| formula | symmetry | theory | result |
|---|---|---|---|
| SrAtF | P4/nmm | r2SCAN+rVV10 | EFG V$_{zz}$ (F) -0.57 ×10²¹ V/m²; quadrupole asymmetry parameter for fluorine 0.00 |
| cesium tin fluoride (Cs$_{2}$SnF$_{6}$) | P$\bar{3}$m1 | r2SCAN meta-GGA | EFG V$_{zz}$ (F) 10.9 ×10²¹ V/m²; quadrupole asymmetry parameter for fluorine 0.07 |
| TmCr2Si2 | I4/mmm | r2SCAN meta-GGA | EFG V$_{zz}$ (Cr) 2.44 ×10²¹ V/m²; quadrupole asymmetry parameter for chromium 0.00; size of the Cr NMR quadrupolar coupling C$_{Q}$ 8.84 MHz; Cr NQR frequency ν$_{NQR}$ (highest line) 4.42 MHz; EFG V$_{zz}$ (Si) 1.59 ×10²¹ V/m²; quadrupole asymmetry parameter for silicon 0.00 |
| C$_{12}$H$_{15}$Cl$_{2}$CoN$_{4}$O | P$\bar{1}$ | r2SCAN+rVV10 | EFG V$_{zz}$ (Co) 4.72 ×10²¹ V/m²; quadrupole asymmetry parameter for cobalt 0.67; size of the Co NMR quadrupolar coupling C$_{Q}$ 47.9 MHz; Co NQR frequency ν$_{NQR}$ (highest line) 9.78 MHz; EFG V$_{zz}$ (O) -14.0 ×10²¹ V/m²; quadrupole asymmetry parameter for oxygen 0.85 |
| NiCu4Al5 | C2/m | r2SCAN meta-GGA | EFG V$_{zz}$ (Ni) -2.32 ×10²¹ V/m²; quadrupole asymmetry parameter for nickel 0.48; size of the Ni NMR quadrupolar coupling C$_{Q}$ 9.10 MHz; Ni NQR frequency ν$_{NQR}$ (highest line) 4.72 MHz |
| Sr3Zn2As4 | C2/m | r2SCAN+rVV10 | EFG V$_{zz}$ (Zn) 1.76 ×10²¹ V/m²; quadrupole asymmetry parameter for zinc 0.64; size of the Zn NMR quadrupolar coupling C$_{Q}$ 5.20 MHz; Zn NQR frequency ν$_{NQR}$ (highest line) 1.46 MHz |
| intermetallic LaYMg$_{17}$ | R3m | r2SCAN meta-GGA | EFG V$_{zz}$ (La) 0.04 ×10²¹ V/m²; EFG V$_{zz}$ (Y) 0.28 ×10²¹ V/m²; quadrupole asymmetry parameter for yttrium 0.00 |
| Ca2Ag7Al3 | P2/m | r2SCAN meta-GGA | EFG V$_{zz}$ (Ca) 1.90 ×10²¹ V/m²; quadrupole asymmetry parameter for calcium 0.33; size of the Ca NMR quadrupolar coupling C$_{Q}$ 1.87 MHz; Ca NQR frequency ν$_{NQR}$ (highest line) 0.397 MHz |
| zirconium aluminum nitride (Zr$_{2}$AlN) | R$\bar{3}$m | r2SCAN meta-GGA | EFG V$_{zz}$ (Zr) 2.83 ×10²¹ V/m²; quadrupole asymmetry parameter for zirconium 0.00; size of the Zr NMR quadrupolar coupling C$_{Q}$ 12.0 MHz; Zr NQR frequency ν$_{NQR}$ (highest line) 3.61 MHz; EFG V$_{zz}$ (Al) -5.48 ×10²¹ V/m²; quadrupole asymmetry parameter for aluminum 0.00 |
| sodium nickel platinum oxide (Na$_{3}$Ni$_{2}$PtO$_{6}$) | C2/m | r2SCAN+U | EFG V$_{zz}$ (Ni) 0.31 ×10²¹ V/m²; quadrupole asymmetry parameter for nickel 0.34; size of the Ni NMR quadrupolar coupling C$_{Q}$ 1.23 MHz; Ni NQR frequency ν$_{NQR}$ (highest line) 0.627 MHz |
| intermetallic NiGaAl | Pnma | r2SCAN meta-GGA | EFG V$_{zz}$ (Ni) -2.31 ×10²¹ V/m²; quadrupole asymmetry parameter for nickel 0.51; size of the Ni NMR quadrupolar coupling C$_{Q}$ 9.03 MHz; Ni NQR frequency ν$_{NQR}$ (highest line) 4.71 MHz; EFG V$_{zz}$ (Ga) 9.06 ×10²¹ V/m²; quadrupole asymmetry parameter for gallium 0.93 |
| intermetallic Y$_{2}$MgNi$_{2}$ | P4/mbm | r2SCAN meta-GGA | EFG V$_{zz}$ (Ni) 3.37 ×10²¹ V/m²; quadrupole asymmetry parameter for nickel 0.14; size of the Ni NMR quadrupolar coupling C$_{Q}$ 13.2 MHz; Ni NQR frequency ν$_{NQR}$ (highest line) 6.63 MHz |
| silver titanium sulfide (Ag$_{3}$Ti$_{3}$S$_{8}$) | R$\bar{3}$m | r2SCAN meta-GGA | EFG V$_{zz}$ (Ti) 3.24 ×10²¹ V/m²; quadrupole asymmetry parameter for titanium 0.21; size of the Ti NMR quadrupolar coupling C$_{Q}$ 19.3 MHz; Ti NQR frequency ν$_{NQR}$ (highest line) 4.13 MHz |
| potassium silver americium telluride (KAgAmTe$_{3}$) | Cmcm | r2SCAN+rVV10 | EFG V$_{zz}$ (K) -0.18 ×10²¹ V/m²; quadrupole asymmetry parameter for potassium 0.34; size of the K NMR quadrupolar coupling C$_{Q}$ 0.257 MHz; K NQR frequency ν$_{NQR}$ (highest line) 0.131 MHz; EFG V$_{zz}$ (Ag) -0.92 ×10²¹ V/m²; quadrupole asymmetry parameter for silver 0.92 |
| C$_{8}$H$_{7}$KO$_{2}$S | P2$_{1}$/c | r2SCAN+rVV10 | EFG V$_{zz}$ (K) 1.51 ×10²¹ V/m²; quadrupole asymmetry parameter for potassium 0.75; size of the K NMR quadrupolar coupling C$_{Q}$ 2.20 MHz; K NQR frequency ν$_{NQR}$ (highest line) 1.20 MHz; EFG V$_{zz}$ (S) 17.1 ×10²¹ V/m²; quadrupole asymmetry parameter for sulfur 0.91 |
| intermetallic YRhIrGa$_{2}$ | I$\bar{4}$m2 | r2SCAN meta-GGA | EFG V$_{zz}$ (Y) -8.03 ×10²¹ V/m²; quadrupole asymmetry parameter for yttrium 0.00; EFG V$_{zz}$ (Rh) 4.35 ×10²¹ V/m²; quadrupole asymmetry parameter for rhodium 0.00; EFG V$_{zz}$ (Ga) -2.70 ×10²¹ V/m²; quadrupole asymmetry parameter for gallium 0.55 |
| V2SeS3 | Pm | r2SCAN+rVV10 | EFG V$_{zz}$ (Se) 10.8 ×10²¹ V/m²; quadrupole asymmetry parameter for selenium 0.91 |
| Zr$_{4}$InPN$_{2}$ | P$\bar{6}$m2 | r2SCAN meta-GGA | EFG V$_{zz}$ (N) -0.10 ×10²¹ V/m²; quadrupole asymmetry parameter for nitrogen 0.00; size of the N NMR quadrupolar coupling C$_{Q}$ 0.050 MHz; N NQR frequency ν$_{NQR}$ (highest line) 0.038 MHz |
| intermetallic Ba$_{2}$CaPd | Pnna | r2SCAN meta-GGA | EFG V$_{zz}$ (Ba) 4.36 ×10²¹ V/m²; quadrupole asymmetry parameter for barium 0.24; size of the Ba NMR quadrupolar coupling C$_{Q}$ 24.9 MHz; Ba NQR frequency ν$_{NQR}$ (highest line) 12.6 MHz; EFG V$_{zz}$ (Ca) -3.12 ×10²¹ V/m²; quadrupole asymmetry parameter for calcium 0.14 |
| intermetallic Mg$_{14}$ZrMn | Amm2 | r2SCAN meta-GGA | EFG V$_{zz}$ (Zr) 3.85 ×10²¹ V/m²; quadrupole asymmetry parameter for zirconium 0.80; size of the Zr NMR quadrupolar coupling C$_{Q}$ 16.4 MHz; Zr NQR frequency ν$_{NQR}$ (highest line) 4.48 MHz; EFG V$_{zz}$ (Mn) -4.98 ×10²¹ V/m²; quadrupole asymmetry parameter for manganese 0.21 |
| intermetallic PtCd | P4/mmm | r2SCAN meta-GGA | EFG V$_{zz}$ (Cd) -5.63 ×10²¹ V/m²; quadrupole asymmetry parameter for cadmium 0.00 |
| Rb2KGaAs2 | Ibam | r2SCAN+rVV10 | EFG V$_{zz}$ (As) -16.2 ×10²¹ V/m²; quadrupole asymmetry parameter for arsenic 0.24; size of the As NMR quadrupolar coupling C$_{Q}$ 122 MHz; As NQR frequency ν$_{NQR}$ (highest line) 61.4 MHz |
| GdZnGa | P63/mmc | r2SCAN meta-GGA | EFG V$_{zz}$ (Gd) -3.70 ×10²¹ V/m²; quadrupole asymmetry parameter for gadolinium 0.00; size of the Gd NMR quadrupolar coupling C$_{Q}$ 114 MHz; Gd NQR frequency ν$_{NQR}$ (highest line) 56.9 MHz; EFG V$_{zz}$ (Zn) 6.74 ×10²¹ V/m²; quadrupole asymmetry parameter for zinc 0.00 |
| FeAl(BO$_{3}$)$_{2}$ | R$\bar{3}$ | r2SCAN+U | EFG V$_{zz}$ (B) 2.88 ×10²¹ V/m²; quadrupole asymmetry parameter for boron 0.00; size of the B NMR quadrupolar coupling C$_{Q}$ 2.82 MHz; B NQR frequency ν$_{NQR}$ (highest line) 1.41 MHz; EFG V$_{zz}$ (O) -7.75 ×10²¹ V/m²; quadrupole asymmetry parameter for oxygen 0.41 |
| zinc manganese tin fluoride (ZnMnSnF$_{6}$) | P$\bar{3}$1c | r2SCAN+U | EFG V$_{zz}$ (Zn) 0.91 ×10²¹ V/m²; quadrupole asymmetry parameter for zinc 0.00; size of the Zn NMR quadrupolar coupling C$_{Q}$ 2.68 MHz; Zn NQR frequency ν$_{NQR}$ (highest line) 0.804 MHz; EFG V$_{zz}$ (Mn) 1.89 ×10²¹ V/m²; quadrupole asymmetry parameter for manganese 0.00 |
| intermetallic Y$_{3}$ScIr$_{8}$ | R3m | r2SCAN meta-GGA | EFG V$_{zz}$ (Sc) -0.31 ×10²¹ V/m²; quadrupole asymmetry parameter for scandium 0.00; size of the Sc NMR quadrupolar coupling C$_{Q}$ 1.64 MHz; Sc NQR frequency ν$_{NQR}$ (highest line) 0.351 MHz |
| C$_{16}$H$_{16}$N$_{4}$O | P$\bar{1}$ | r2SCAN+rVV10 | EFG V$_{zz}$ (O) -12.1 ×10²¹ V/m²; quadrupole asymmetry parameter for oxygen 0.98; size of the O NMR quadrupolar coupling C$_{Q}$ 7.50 MHz; O NQR frequency ν$_{NQR}$ (highest line) 1.99 MHz |
| C$_{7}$H$_{6}$O$_{4}$S | P2$_{1}$/c | r2SCAN+rVV10 | EFG V$_{zz}$ (S) 16.0 ×10²¹ V/m²; quadrupole asymmetry parameter for sulfur 0.44; size of the S NMR quadrupolar coupling C$_{Q}$ 26.8 MHz; S NQR frequency ν$_{NQR}$ (highest line) 13.8 MHz |
| intermetallic TaNbMo$_{6}$ | Amm2 | r2SCAN meta-GGA | EFG V$_{zz}$ (Ta) -4.11 ×10²¹ V/m²; quadrupole asymmetry parameter for tantalum 0.62; size of the Ta NMR quadrupolar coupling C$_{Q}$ 315 MHz; Ta NQR frequency ν$_{NQR}$ (highest line) 64.7 MHz; EFG V$_{zz}$ (Nb) -1.23 ×10²¹ V/m²; quadrupole asymmetry parameter for niobium 0.42 |
| Pt5GaAl2 | Pbam | r2SCAN meta-GGA | EFG V$_{zz}$ (Ga) 5.80 ×10²¹ V/m²; quadrupole asymmetry parameter for gallium 0.87; size of the Ga NMR quadrupolar coupling C$_{Q}$ 24.0 MHz; Ga NQR frequency ν$_{NQR}$ (highest line) 13.4 MHz; EFG V$_{zz}$ (Al) 1.41 ×10²¹ V/m²; quadrupole asymmetry parameter for aluminum 0.41 |
| intermetallic TaFeCoPt | Pmmm | r2SCAN meta-GGA | EFG V$_{zz}$ (Co) 0.59 ×10²¹ V/m²; size of the Co NMR quadrupolar coupling C$_{Q}$ 6.04 MHz; Co NQR frequency ν$_{NQR}$ (highest line) 1.26 MHz |
| HfVIr | Imma | r2SCAN meta-GGA | EFG V$_{zz}$ (Hf) -3.49 ×10²¹ V/m²; size of the Hf NMR quadrupolar coupling C$_{Q}$ 284 MHz; Hf NQR frequency ν$_{NQR}$ (highest line) 56.6 MHz; EFG V$_{zz}$ (V) -2.92 ×10²¹ V/m²; quadrupole asymmetry parameter for vanadium 0.03 |